With r²SCAN+rVV10, we obtain for CaPdTe in F-43m a total magnetic moment of 0.00 μB per formula unit. Calculations on ZrCuB in Cmcm with r2SCAN yield a total magnetic moment of 0.00 μB per formula unit. With PBEsol, we obtain for SrMnNiGa<sub>2</sub> in C2 (remark: another spin order may be lower) a total magnetic moment of 2.69 μB per formula unit. Calculations on CuAu<sub>3</sub>S<sub>2</sub> in R-3m with r²SCAN+rVV10 yield a total magnetic moment of 0.00 μB per formula unit. With AM05, we obtain for UCo<sub>5</sub>Si<sub>3</sub> in P4/mmm (remark: another spin order may be lower) a total magnetic moment of 1.25 μB per formula unit. Calculations on NaLi2As in Pnma with r²SCAN+rVV10 yield a total magnetic moment of 0.00 μB per formula unit. With r²SCAN+rVV10, we obtain for ThBrF<sub>3</sub> in Pnma a total magnetic moment of 0.00 μB per formula unit. Calculations on Ru<sub>3</sub>AgCo<sub>3</sub> in R3m with r2SCAN (remark: another spin order may be lower) yield a total magnetic moment of 8.28 μB per formula unit.